First-principles data

DFT-PBEsol run on Pt5Zn (P4/mmm, No. 123) finished: cell volume = 88.13 Å³, number of formula units Z = 1
r2SCAN+U run on Sr3LaAgMn2O9 (Cc, No. 9) finished: cell volume = 848.6 Å³, number of atoms in the cell = 64
DFT (r2SCAN) run on NaBrF2 (R-3m, No. 166) finished: cell volume (hexagonal axes) = 217.0 Å³, number of formula units Z = 3
DFT-PBEsol run on V2GaC (R3m, No. 160) finished: cell volume (hexagonal axes, 12 atoms) = 138.8 Å³
r2SCAN+rVV10 run on C6H4Ag2N2O5 (P21/c, No. 14) finished: cell volume (76 atoms) = 768.4 Å³, volume per atom = 10.11 Å³
DFT (r2SCAN) run on DyWB4 (Pbam) finished: cell volume = 253.4 Å³, number of formula units Z = 4, volume per atom = 10.56 Å³
DFT (r2SCAN) run on wurtzite-stannite Cu2MgSiS4 finished: cell volume = 298.1 Å³, number of formula units Z = 2
rVV10 run on PbSi5Se8 (C2/m, No. 12) finished: cell volume (Z = 2) = 630.4 Å³, volume per atom = 22.51 Å³
r2SCAN+rVV10 run on Ag6Pd (R-3, No. 148) finished: cell volume (hexagonal axes) = 347.4 Å³, number of atoms in the cell = 21
hybrid DFT (HSE06) run on Sc4SbTeSe2 (P2/m, No. 10) finished: cell volume (8 atoms) = 180.3 Å³
DFT (LDA) run on Ga3AlSb4 (Pm, No. 6) finished: cell volume = 223.3 Å³, number of formula units Z = 1
HISS run on MoWV4 (F-43m, No. 216) finished: cell volume = 329.8 Å³, number of formula units Z = 4